Calculated properties

With PBEsol+DMFT, we obtain for AlCu2Ni2 (space group I4/mmm, No. 139) a Sommerfeld coefficient of 6.300 mJ/(mol K²).
Calculations on C5Mo2Si3 (space group R3m, No. 160) (under uniaxial strain of -1.5% in the [0001] direction) with PBEsol+DMFT yield a Sommerfeld coefficient of 7.12 mJ/(mol K²).
With PBEsol+DMFT, we obtain for AlPdRhZn (space group P4mm, No. 99) a Sommerfeld coefficient of 3.144 mJ/(mol K²).
With PBEsol+DMFT, we obtain for VW2AlC2 (space group P63/mmc) a Sommerfeld coefficient of 11.046 mJ/(mol K²).
With PBEsol+DMFT, we obtain for Fe3Ta2Ti (space group P4/mmm, No. 123) a Sommerfeld coefficient of 38.832 mJ/(mol K²).
With PBEsol+DMFT, we obtain for CGaNb3 (space group Cmcm, No. 63) a Sommerfeld coefficient of 6.420 mJ/(mol K²).
With PBEsol+DMFT, we obtain for Zr3Co4Zn (space group R-3m) a Sommerfeld coefficient of 41.120 mJ/(mol K²).
With PBEsol+DMFT, we obtain for the Ni4Pt3 (010) surface (space group Immm, No. 71) (3.6 Å slab) a Sommerfeld coefficient of 152.11 mJ/(mol K²).
With PBEsol+DMFT, we obtain for Co5Ir2 (space group R-3m, No. 166) ((0001) biaxial strain, ε∥ = +2.25%, ε⊥ = 0) a Sommerfeld coefficient of 95.20 mJ/(mol K²).
With PBEsol+DMFT, we obtain for PTi (space group P-6m2, No. 187) a Sommerfeld coefficient of 10.498 mJ/(mol K²).
With PBEsol+DMFT, we obtain for NbVSi (space group P4/nmm) a Sommerfeld coefficient of 4.218 mJ/(mol K²).
Calculations on La3N3Ni2PSb (space group Cmcm, No. 63) with PBEsol+DMFT yield a Sommerfeld coefficient of 5.15 mJ/(mol K²).